DFT results

Calculations on Ba4Al2O7 (#194) with DFT (PBEsol) yield a calculated density of 4.71 g/cm3 and an E_compound − E_competing phases of 195 meV atom⁻¹.
Calculations on Ti7B4O3 (#71) with DFT (r2SCAN) yield a calculated density of 5.01 g/cm3, an E_compound − E_competing phases of 27 meV atom⁻¹, a cohesive energy of 6.42 eV atom⁻¹ and a density of states at the Fermi level of 0.42 per eV per atom.
Calculations on HgGa6GeAs8 (F-43m) with r²SCAN+rVV10 yield a calculated density of 5.74 g/cm3, an E_compound − E_competing phases of 63 meV atom⁻¹, a cohesive energy of 3.24 eV atom⁻¹ and a density of states at the Fermi level of 0.07 per eV per atom.
Calculations on Nb2W3 (#166) with DFT (r2SCAN) yield a calculated density of 14.75 g/cm3, a mean nearest-neighbor separation of 2.777 Å, a lattice constant a of 4.540 Å, a lattice parameter c of 13.95 Å and a mean Nb-site bond distance (CN = 8) of 2.785 Å.
With r²SCAN+rVV10, we obtain for amorphous (SiO2)0.592(La2O3)0.124(TiO2)0.225(Al2O3)0.059 (remark: a learned potential made the glass) a mass density (ρ) of 3.63 g/cm3.
With DFT (r2SCAN), we obtain for CsO3 (P21) a calculated density of 3.807 g/cm3, a mean nearest-neighbor separation of 1.778 Å, a lattice constant a of 4.450 Å, a unit-cell parameter b of 5.760 Å, a lattice parameter c of 6.232 Å and a lattice parameter β (conventional cell) of 98.86 degrees.
Calculations on amorphous Hf0.38Si0.32Y0.3O1.255N0.396 with r²SCAN+rVV10 (remark: a learned potential made the glass) yield a mass density (ρ) of 6.238 g/cm3, a Young's modulus of 129.652 GPa, an average coordination number of the cations of 5.500, a mean nearest-neighbour bond distance of 2.089 Å and a formation energy per atom of -3.032 eV atom⁻¹.
With r²SCAN+rVV10, we obtain for amorphous (HfO2)0.71(Y2O3)0.252(Al2O3)0.039 (remark: a learned potential made the glass) a mass density (ρ) of 7.522 g/cm3, a Young's modulus of 135.478 GPa, an average coordination number of the cations of 6.336, a mean nearest-neighbour bond distance of 2.177 Å and a formation energy per atom of -3.762 eV atom⁻¹.
With DFT (r2SCAN), we obtain for Sc4Hf3Zr2 (#156) a calculated density of 7.00 g/cm3.
Calculations on Ba3S4I2 (#15) with r²SCAN+rVV10 yield a calculated density of 4.45 g/cm3, an E_compound − E_competing phases of -24 meV atom⁻¹ and a cohesive energy of 4.29 eV atom⁻¹.
Calculations on amorphous (In2O3)0.299(GeO2)0.286(SnO2)0.247(ZnO)0.169 with r²SCAN+rVV10 (remark: a learned potential made the glass) yield a mass density (ρ) of 6.27 g/cm3.
With r²SCAN+U, we obtain for Na4Mn3SiO7 (P3) a calculated density of 3.00 g/cm3 and an E_compound − E_competing phases of 222 meV atom⁻¹.
Calculations on amorphous (SnO2)0.599(In2O3)0.146(Ga2O3)0.127(ZnO)0.127 with r²SCAN+rVV10 (remark: a learned potential made the glass) yield a mass density (ρ) of 6.275 g/cm3, a Young's modulus of 120.200 GPa, an average coordination number of the cations of 5.393, a mean nearest-neighbour bond distance of 2.047 Å and a formation energy per atom of -1.784 eV atom⁻¹.
Calculations on AlNO4 (#5) with r²SCAN+rVV10 yield a calculated density of 2.54 g/cm3, an E_compound − E_competing phases of 90 meV atom⁻¹ and a cohesive energy of 4.76 eV atom⁻¹.
With r²SCAN+rVV10, we obtain for CaSnSe2 (P4/mmm) a calculated density of 4.97 g/cm3, an E_compound − E_competing phases of 23 meV atom⁻¹, a cohesive energy of 4.14 eV atom⁻¹ and a density of states at the Fermi level of 0.00 per eV per atom.
Calculations on amorphous Hf0.79Lu0.21O0.758N0.758 with r²SCAN+rVV10 (remark: a learned potential made the glass) yield a mass density (ρ) of 9.933 g/cm3, a Young's modulus of 147 GPa, an average coordination number of the cations of 5.75, a mean nearest-neighbour bond distance of 2.162 Å and a formation energy per atom of -2.69 eV atom⁻¹.
With r²SCAN+D3(BJ), we obtain for C7H6N2S8 (C2) a calculated density of 1.916 g/cm3, a mean nearest-neighbor separation of 1.403 Å, a lattice constant a of 19.69 Å, a unit-cell parameter b of 6.528 Å, a lattice parameter c of 13.96 Å and a lattice parameter β (conventional cell) of 133.6 degrees.
Calculations on amorphous Hf67Si27Ti6 oxide with r²SCAN+rVV10 (remark: a learned potential made the glass) yield a mass density (ρ) of 7.04 g/cm3.
Calculations on amorphous Si oxynitride with 50% N with r²SCAN+rVV10 (remark: a learned potential made the glass) yield a mass density (ρ) of 2.69 g/cm3.
With DFT (PBEsol), we obtain for RuIrGa2 (#225) a calculated density of 13.29 g/cm3, a mean nearest-neighbor separation of 2.599 Å, a lattice constant a of 6.002 Å and a mean Ru-site bond distance (CN = 8) of 2.599 Å.
Calculations on PaVB4 (#55) with DFT (r2SCAN) yield a calculated density of 8.76 g/cm3, an E_compound − E_competing phases of -35 meV atom⁻¹, a cohesive energy of 6.72 eV atom⁻¹ and a density of states at the Fermi level of 0.30 per eV per atom.
With DFT (r2SCAN), we obtain for Cr5Si (#65) a calculated density of 6.50 g/cm3.
Calculations on Ag2ZnSiO4 (#7) (no spin) with DFT (r2SCAN) yield a calculated density of 5.97 g/cm3 and a cohesive energy of 4.51 eV atom⁻¹.
With DFT (r2SCAN), we obtain for amorphous Co62Zr16B22 (remark: a learned potential made the glass) a mass density (ρ) of 7.828 g/cm3 and a formation energy per atom of -0.129 eV atom⁻¹.
Calculations on MgHf14N14Cl14 (#148) with DFT (r2SCAN) yield a calculated density of 7.14 g/cm3, an E_compound − E_competing phases of 49 meV atom⁻¹, a cohesive energy of 6.16 eV atom⁻¹ and a density of states at the Fermi level of 0.09 per eV per atom.
Calculations on SrLaCuN2 (#12) with DFT (r2SCAN) yield a calculated density of 5.88 g/cm3, an E_compound − E_competing phases of -20 meV atom⁻¹ and a cohesive energy of 4.80 eV atom⁻¹.
With DFT (r2SCAN), we obtain for W2PtRu (#38) a calculated density of 18.36 g/cm3, a mean nearest-neighbor separation of 2.713 Å, a lattice constant a of 4.518 Å, a unit-cell parameter b of 5.470 Å, a lattice parameter c of 9.719 Å and a mean Ru-site bond distance (CN = 12) of 2.769 Å.
Calculations on amorphous In8Se80S12 with r²SCAN+rVV10 (remark: a learned potential made the glass) yield a mass density (ρ) of 4.243 g/cm3, a Young's modulus of 14.611 GPa, an average coordination number of 2.320, a mean nearest-neighbour bond distance of 2.429 Å and a formation energy per atom of -0.023 eV atom⁻¹.
With r²SCAN+D4, we obtain for TaMoSb3S4 (P-1) a calculated density of 6.16 g/cm3, an E_compound − E_competing phases of 54 meV atom⁻¹ and a density of states at the Fermi level of 0.28 per eV per atom.
With DFT (r2SCAN), we obtain for ordered Zr0.5Ti0.5O2 (#5) a calculated density of 4.34 g/cm3, an E_compound − E_competing phases of 53 meV atom⁻¹ and a cohesive energy of 7.10 eV atom⁻¹. As measured, Zr0.5Ti0.5O2 (orthorhombic, Pbcn) has a density of 5.06 g/cm³.
With DFT (r2SCAN), we obtain for Gd3AsO3 (C2/m) a calculated density of 7.73 g/cm3, an E_compound − E_competing phases of 55 meV atom⁻¹ and a cohesive energy of 6.45 eV atom⁻¹.
Calculations on Ti3ZnC2 (#194) with DFT (PBEsol) yield a calculated density of 5.25 g/cm3, an E_compound − E_competing phases of 30 meV atom⁻¹ and a density of states at the Fermi level of 0.41 per eV per atom.